DFT results

Compound, Space group, Theory, Remark, Result
Li3Y3VS8, R-3m, r²SCAN, -, cell volume (hexagonal axes) 932.0 Å³; number of atoms in the cell 45
Rb2ZnSe2, Ibam, DFT-LDA, -, cell volume 600.5 Å³; number of formula units Z 4
orthorhombic AgPtGa8, C222, r²SCAN, doubtful, cell volume 372.9 Å³; number of formula units Z 2
monoclinic Mg2CdTe3, Cc, HSEsol, -, cell volume (24 atoms) 800.4 Å³
tetragonal In2PTe, P4/mmm, SCAN, -, cell volume (4 atoms) 100.8 Å³
rhombohedral ScZr2TlC2S2, R-3m, r²SCAN, -, "cell volume (hexagonal axes, Z = 3) 416.6 Å³"
tetragonal Cd4Sb2S, I4/mmm, PET-MAD-S 1.6 (machine-learned potential), -, cell volume 388.6 Å³; number of formula units Z 2; volume per atom 27.76 Å³
tetragonal BaZnGa2Mg, I-4m2, DFT-LDA, -, cell volume 222.4 Å³; number of atoms in the cell 10; volume per atom 22.24 Å³
triclinic CsCoCl4, P-1, r²SCAN+rVV10, -, cell volume 303.5 Å³; number of atoms in the cell 12
trigonal Ge2Si, P-3m1, GFN1-xTB (tight binding), -, cell volume 140.6 Å³; number of formula units Z 2
tetragonal TmAgTe2, -, r²SCAN+rVV10, -, cell volume 227.6 Å³; number of formula units Z 2
tetragonal KInSe2, I4/mcm, DFT-LDA, -, cell volume 413.7 Å³; number of formula units Z 4; volume per atom 25.85 Å³
orthorhombic Ca2Mg2AsS2Cl, Imm2, vdW-DF3-opt1, -, cell volume 341.4 Å³; number of atoms in the cell 16
tetragonal ScHfRuIn, P4mm, PET-MAD-S 1.6 (machine-learned potential), doubtful: it relaxed to a cell whose proportions differ from the given one's by over 8%, cell volume (Z = 1) 79.36 Å³
rhombohedral SrCd3O4, R-3c, HSE, -, "cell volume (hexagonal axes, Z = 6) 673.4 Å³"
tetragonal Cu2AlGaSe4, I-4, MACE-MPA-0 (machine-learned potential), -, cell volume 359.4 Å³; number of formula units Z 2
rhombohedral Ba3TaAs3Se, R3m, r²SCAN+rVV10, -, cell volume (hexagonal axes) 764.9 Å³; number of formula units Z 3; volume per atom 31.87 Å³
tetragonal HfZrN2, P4/mmm, GGA-PBEsol, -, cell volume 46.31 Å³; number of formula units Z 1; volume per atom 11.58 Å³
cubic V3Co2Si, Fd-3m, r²SCAN, -, cell volume (96 atoms) 1169 Å³
triclinic Al2Ti3O5, P-1, r²SCAN+U, -, cell volume 643.2 Å³; number of atoms in the cell 60
CoVWN4, Imm2, r²SCAN, -, cell volume 299.9 Å³; number of formula units Z 4; volume per atom 10.71 Å³
orthorhombic Ti2MoAlN2, Imm2, HSE, -, cell volume (Z = 2) 142.6 Å³
rhombohedral MgCdZnMoO6, R3, GGA-PBEsol, -, cell volume (hexagonal axes) 334.8 Å³; number of formula units Z 3
trigonal LaIrSbO6, P-31m, GGA-PBEsol, -, cell volume (Z = 2) 251.0 Å³